Compound & Space group & Theory & Result \\
\hline
KNbOBr$_2$Cl$_2$ & #5 & r2SCAN+rVV10 & hole effective mass along the b axis 0.86 m0; effective mass of holes at an angle of 25° to [101] 2.0 m0 \\
Rb$_2$Ni$_3$PdF$_{12}$ & #166 & r2SCAN+U & effective hole mass parallel to the ab plane 2.0 m0 \\
LaY3Te6 & P21/m & r2SCAN+rVV10 & effective mass of holes at an angle of 6° to [10$\bar{1}$] 0.22 m0; hole effective mass along the b axis 0.93 m0; effective mass of holes at an angle of 8° to [101] 1.0 m0 \\
tetragonal Sr2ZnIrO6 (strontium zinc iridium oxide) & I4/m, no. 87 & DFT (r2SCAN) & effective hole mass parallel to the ab plane 1.9 m0; hole effective mass along the c axis 2.6 m0 \\
BaCoTeO$_6$ & #5 & r2SCAN+U & effective mass of holes at an angle of 4° to [10$\bar{1}$] 6.1 m0; hole effective mass along the b axis 11 m0; effective mass of holes at an angle of 12° to [101] 12 m0 \\
Co$_3$(SeO$_3$)$_3$·H$_2$O & #2 & r2SCAN+U & effective mass of holes at an angle of 5° to [11$\bar{1}$] 9.5 m0; effective mass of holes at an angle of 15° to [1$\bar{1}$1] 35 m0 \\
TaIBr$_3$ & #71 & r2SCAN+rVV10 & hole effective mass along a 3.0 m0; hole effective mass along the c axis 14 m0; hole effective mass along the b axis 38 m0 \\
RbCoRhSe$_3$ & #11 & DFT (r2SCAN) & effective mass of holes at an angle of 5° to [101] 1.6 m0; hole effective mass along the b axis 4.1 m0; effective mass of holes at an angle of 13° to [10$\bar{1}$] 15 m0 \\